Computed values

With rVV10, we obtain for BaVMnP2 (space group I-4m2) (remark: doubtful) a M_orb for the most magnetic atomic species of 0.031 μ_B, a Voigt-Reuss-Hill Poisson ratio ν_VRH of 0.252, a longitudinal wave velocity of the polycrystalline aggregate of 4.620 km/s, a S-wave velocity of the polycrystalline material of 2.660 km/s and a θD from elastic constants of 324.1 K.